| Compound | Space group | System | Method | Spin polarization ratio near the Fermi energy [%] | net μ_spin per cell [μB] | Largest on-site spin moment [μB] |
|---|---|---|---|---|---|---|
| CuPtF6 | P-31c | neutral Cu vacancy, 48-atom cell | r2SCAN meta-GGA | -60.17 | 7 | 0.941 |